Computed values

wurtzite CdTe (P63mc) by r²SCAN -> magnetic moment 0.00 μB/formula unit
Ag-Au-In-Bi compound Ag2AuIn5Bi (Ima2, orthorhombic) by r²SCAN -> magnetic moment 0.00 μB/formula unit
CoAu3AgCd3 (P4mm) by r²SCAN (remark: another spin order may be lower) -> magnetic moment 1.90 μB/formula unit
Ta2Cr3NbC6 (tantalum chromium niobium carbide) (Pmmm, orthorhombic) by RPBE (remark: another spin order may be lower) -> magnetic moment 6.22 μB/formula unit
Cd3AlO4 (cadmium aluminum oxide) (I-42m, tetragonal) by r²SCAN -> magnetic moment 0.00 μB/formula unit
stannite CuZn2InSe4 by HSE06 -> magnetic moment 0.00 μB/formula unit
Sc5Si2S2 (Cmce, orthorhombic) by r²SCAN -> magnetic moment 1.87 μB/formula unit
U-Mg-Sn compound UMgSn (P4/nmm, tetragonal) by PBE -> magnetic moment 3.67 μB/formula unit
ZnAl2Se2S2 (C2) by r²SCAN -> magnetic moment 0.00 μB/formula unit
LaPS4 (Pnna) by r2SCAN+rVV10 -> magnetic moment 0.00 μB/formula unit
bismuth sulfide (R-3m, rhombohedral) by r2SCAN+rVV10 -> magnetic moment 0.00 μB/formula unit
Li3Rh2In3 (I-42d) by r²SCAN -> magnetic moment 0.00 μB/formula unit
CrN (P63/mmc) by PBE -> magnetic moment 0.00 μB/formula unit
HgPt4Te3 (mercury platinum telluride) (P63/mmc, hexagonal) by r²SCAN -> magnetic moment 0.00 μB/formula unit
Bi24RhSb7Se48 (Cm, monoclinic) by r2SCAN+rVV10 -> magnetic moment 0.00 μB/formula unit
kesterite Cu2ZnGeS4 (I-4) by r2SCANh -> magnetic moment 0.00 μB/formula unit
CoNi2Ga (P4/mmm) by LAK -> magnetic moment 2.38 μB/formula unit
Bi3InO6 (bismuth indium oxide) (Ia-3, cubic) by r²SCAN -> magnetic moment 0.00 μB/formula unit
zinc chloride (I-42d, tetragonal) by rev-vdW-DF2 -> magnetic moment 0.00 μB/formula unit
BiAsS3 (Pnma, orthorhombic) by r2SCAN+rVV10 -> magnetic moment 0.00 μB/formula unit
K2NaV3F12 (potassium sodium vanadium fluoride) (R-3, rhombohedral) by r2SCAN+U -> magnetic moment 6.00 μB/formula unit
FeCl3·2H2O (C2/m, monoclinic) by r2SCAN+rVV10 -> magnetic moment 0.00 μB/formula unit
CeYO2Br2 (P4mm, tetragonal) by r2SCAN+rVV10 -> magnetic moment 0.00 μB/formula unit
Fe3CdAlB3 (Cmcm) by r²SCAN -> magnetic moment 4.25 μB/formula unit
CaSnCl6 (R-3) by r²SCAN -> magnetic moment 0.00 μB/formula unit
Ta4TiC2N3 (P3m1, trigonal) by HSE06 -> magnetic moment 0.39 μB/formula unit
MnCu2Pt2Pd4 (Imm2) by r²SCAN (remark: another spin order may be lower) -> magnetic moment 4.64 μB/formula unit
GdAg2In (Fm-3m) by WC (remark: other calculations of this phase find no net moment) -> magnetic moment 7.11 μB/formula unit
Ba2Zr3Nb4O18 (barium zirconium niobium oxide) (P21/c, monoclinic) by r²SCAN -> magnetic moment 0.00 μB/formula unit
BaCaSiO4 (P3m1) by r²SCAN -> magnetic moment 0.00 μB/formula unit
TaWMoRe (F-43m) by r²SCAN -> magnetic moment 0.00 μB/formula unit
holmium(III) sulfide (Immm, orthorhombic) by r2SCAN+rVV10 (remark: 4f moments left out) -> magnetic moment 0.00 μB/formula unit